Computed values

LaOsAl4 in Pmma
functional: hybrid DFT (HSE06)
density of states within about 0.4 eV of the Fermi energy: 0.321 states/eV per atom

AgFe2GaTe4 in Fmm2
functional: DFT (r2SCAN)
remark: not the ground state
density of states within about 0.4 eV of the Fermi energy: 0.584 states/eV per atom
spin polarisation of the electronic states near the Fermi level: -66.61 %
maximum spin magnetic moment on a single atom: 3.329 μB